Simulation summary

Crystal & Space group & Theory & Remark & Result \\
\hline
MgCd₂SeTe₂ & P3m1 & revPBE+D3 & - & unit-cell volume 192.2 Å³; number of atoms in the cell 6 \\
ordered Si₀.₅Ge₀.₅ & R3̄m & DFT (PBE) & - & unit cell volume (hexagonal axes) 265.2 Å³; number of atoms in the cell 12; volume per atom 22.10 Å³ \\
BaTeF₆ & Cm & r²SCAN+rVV10 & - & unit-cell volume (Z = 2) 243.7 Å³ \\
Sr5W3O14 & Aea2 & DFT (r2SCAN) & - & unit cell volume (Z = 4) 1263 Å³ \\
HoMn₂Fe₄Cd₆ & Immm & DFT (PBE) & - & cell volume 459.9 Å³; number of formula units Z 2 \\
thorium oxysulfide & P4/nmm & r²SCAN+rVV10 & - & cell volume V 106.1 Å³; number of atoms in the cell 6 \\
Cu₃AgZn₂Si₂S₈ & C2 & hybrid DFT (HSE06) & - & conventional cell volume (Z = 2) 608.4 Å³ \\
titanite (calcium titanium silicate) & C2/c & rev-vdW-DF2 & - & unit cell volume 370.6 Å³; number of atoms in the cell 32; volume per atom 11.58 Å³ \\
Ge₅C & I4̄m2 & DFT (PBEsol) & - & cell volume (12 atoms) 225.3 Å³ \\
bismuth phosphide & R3m & DFT (PBEsol) & - & conventional cell volume (hexagonal axes) 148.3 Å³; number of formula units Z 3; volume per atom 24.72 Å³ \\
LiWO₃ & R3̄c & PET-MAD-S 1.6 (machine-learned potential) & - & unit-cell volume (hexagonal axes) 309.6 Å³; number of atoms in the cell 30 \\
Heusler Co₂FeIn & Fm3̄m & DFT (r2SCAN) & - & unit cell volume (Z = 4) 209.8 Å³; volume per atom 13.11 Å³ \\
CsCl-type cesium bromide & Pm3̄m & rev-vdW-DF2 & - & unit cell volume 77.96 Å³; number of atoms in the cell 2 \\
CoCuGeSi & Pmn2₁ & DFT (PBE) & - & unit cell volume (Z = 2) 106.5 Å³ \\
CuGaSTe & Cc & PET-MAD-S 1.6 (machine-learned potential) & - & unit-cell volume 362.5 Å³; number of atoms in the cell 16 \\
AuNi₂VS₄ & P4̄2m & DFT (r2SCAN) & - & unit cell volume (8 atoms) 160.4 Å³ \\
In₈AsPS₄ & Amm2 & DFT (PBEsol) & - & unit cell volume 687.9 Å³; number of formula units Z 2 \\
SnGe4S2Te3 & Cm & DFT (PBEsol) & - & cell volume V 483.3 Å³; number of formula units Z 2 \\
ordered Cd₀.₂Zn₀.₈Te & R3̄m & DFT (r2SCAN) & - & unit cell volume (hexagonal axes) 731.8 Å³; number of atoms in the cell 30 \\
Tl3In2Cl2Br3 & Cm & r²SCAN+rVV10 & - & cell volume 680.5 Å³; number of formula units Z 2; volume per atom 34.03 Å³ \\
K₂MnPdCl₆ & P2₁/c & r²SCAN+U & - & unit cell volume (Z = 2) 488.8 Å³ \\
PbOsF₆ & R3̄m & DFT (PBEsol) & - & conventional cell volume (hexagonal axes) 327.6 Å³; number of atoms in the cell 24; volume per atom 13.65 Å³ \\
BaSrCaRuO₆ & F4̄3m & OFR2 & not the ground state & unit-cell volume (Z = 4) 559.4 Å³ \\
diplatinum silicide & I4/mmm & AM05 & - & cell volume 91.19 Å³; number of atoms in the cell 6 \\